{"formula": "AlGaN₂(101̄0)–Ta₂Si interface", "xc": "DFT (r2SCAN)", "interface energy E_int [J/m2]": 1.49}
{"formula": "Ca on Ga2AsSb(110)", "xc": "DFT (r2SCAN)", "interface energy E_int [J/m2]": -2.98}